1. magnesium aluminate spinel in Fd3̄m, -3% uniaxial strain along [001]: rigid-ion Morse (force field) strain energy E_s 3.050 meV/atom, uniaxial stress σ (positive in tension) -3.304 GPa
2. InOF (indium oxyfluoride) in Fddd, +1.5% biaxial strain in the (010) plane: PET-OMat-S (machine-learned potential) strain energy E_s 3.228 meV/atom, avg. in-plane stress (+ = tension) 2.598 GPa
3. Li₂ZrN₂ (lithium zirconium nitride) in P3̄m1, +2% uniaxial strain along [11-20], other dimensions held: PBEsol strain energy E_s 4.315 meV/atom, uniaxial stress σ (positive in tension) 6.915 GPa
4. B2 cobalt aluminide in Pm3̄m, +1% uniaxial strain along [001]: SevenNet-l3i5 (machine-learned potential) strain energy E_s 0.541 meV/atom, uniaxial stress σ (positive in tension) 1.482 GPa